According to DFT (PBE), NaCl-type CuO has a unit cell volume of 76.58 Å³, a number of atoms in the cell of 8 and a volume per atom of 9.573 Å³.

According to DFT (PBEsol), cubic AgNaO (F-43m) has a unit cell volume of 174.7 Å³ and a number of formula units Z of 4.

At the DFT (r2SCAN) level, Sr2TiGeO6 (Fm-3m) shows a unit cell volume of 457.2 Å³ and a number of atoms in the cell of 40.

At the PET-OMAD-S (machine-learned potential) level, orthorhombic Ru3MoNb2Si3 (Amm2) shows a unit cell volume of 255.9 Å³ and a number of formula units Z of 2.

According to DFT (PBEsol), rhombohedral HfCdO3 (R3c) has a unit cell volume (hexagonal axes) of 378.3 Å³, a number of atoms in the cell of 30 and a volume per atom of 12.61 Å³.

At the EAM (force field) level, bcc Fe (Im-3m) shows a unit cell volume (2 atoms) of 23.54 Å³.

At the DFT (PBEsol) level, CsO3Br (R3m) shows a unit cell volume (hexagonal axes, Z = 3) of 294.8 Å³.

According to optB88-vdW, Li3Te2 (P4mm) has a unit cell volume of 122.6 Å³ and a number of formula units Z of 1.

At the r²SCAN+rVV10 level, monoclinic InY2K3Se6 (C2/m) shows a unit cell volume (24 atoms) of 674.2 Å³ and a volume per atom of 28.09 Å³.

At the DFT (r2SCAN) level, Rh2Ir2Si3Sb (P21/c) shows a unit cell volume (32 atoms) of 483.5 Å³ and a volume per atom of 15.11 Å³.

According to r²SCAN+rVV10, orthorhombic BeHg2Te3 (Imm2) has a unit cell volume of 360.0 Å³ and a number of atoms in the cell of 12.

At the MACE-MPA-0 (machine-learned potential) level, monoclinic Ru4ZrLu3 (C2/m) shows a unit cell volume (Z = 4) of 584.1 Å³.

At the DFT (r2SCAN) level, triclinic ScNaAsPO7 (P1) shows a unit cell volume (11 atoms) of 136.6 Å³ and a volume per atom of 12.42 Å³.

According to DFT (r2SCAN), cubic perovskite NbBaO3 has a unit cell volume (Z = 1) of 68.92 Å³ and a volume per atom of 13.78 Å³.

At the DFT (r2SCAN) level, hexagonal AgTmSi (P-62m) shows a unit cell volume (Z = 3) of 172.8 Å³.

At the DFT (r2SCAN) level, ZnSc2InN (P4/mmm) shows a unit cell volume of 83.45 Å³ and a number of atoms in the cell of 5.

According to DFT (r2SCAN), orthorhombic MnBaGe (Amm2) has a unit cell volume of 493.0 Å³, a number of formula units Z of 6 and a volume per atom of 27.39 Å³.

At the MACE-MPA-0 (machine-learned potential) level, orthorhombic TaNb3O8 (Pmmm) shows a unit cell volume of 146.3 Å³ and a number of formula units Z of 1.

At the DFT (r2SCAN) level, monoclinic Ti6As2O (C2/m) shows a unit cell volume of 262.4 Å³, a number of atoms in the cell of 18 and a volume per atom of 14.58 Å³.

According to DFT (PBE), trigonal Al2Nb8C3N3 (P-3m1) has a unit cell volume of 204.6 Å³, a number of formula units Z of 1 and a volume per atom of 12.79 Å³.

At the WC level, Ti2WNi (P4/mmm) shows a unit cell volume (4 atoms) of 57.74 Å³.

At the r²SCAN+rVV10 level, cubic Ga2La (Fd-3m) shows a unit cell volume (24 atoms) of 512.1 Å³ and a volume per atom of 21.34 Å³.

According to DFT (r2SCAN), monoclinic AlGa3O3 (C2/m) has a unit cell volume of 351.4 Å³ and a number of formula units Z of 4.

According to rev-vdW-DF2, PtAl4 (R-3m) has a unit cell volume (hexagonal axes) of 241.1 Å³, a number of formula units Z of 3 and a volume per atom of 16.07 Å³.